| formula | symmetry | functional | result |
|---|---|---|---|
| iron zinc carbide (Fe₃ZnC) | Pm3̄m | DFT-PBEsol | cell volume V 51.75 Å³; number of atoms in the cell 5; volume per atom 10.35 Å³ |
| lithium vanadium fluoride (LiV₂F₅) | I4₁/amd | r2SCAN+U | unit-cell volume (32 atoms) 431.4 Å³ |
| Mo3Al5 | P4/mmm | PET-OMAD-S (machine-learned potential) | conventional cell volume 119.7 Å³; number of atoms in the cell 8 |
| HfNbCu | P4/nmm | hybrid DFT (HSE06) | unit cell volume (6 atoms) 103.8 Å³ |